1. La3AuGeS7 in P6_3, hexagonal: r²SCAN electron Fröhlich coupling constant 1.70, electron polaron binding energy 53 meV, polaron mass for electrons 1.4 mₑ, ⟨ħω_LO⟩ 31 meV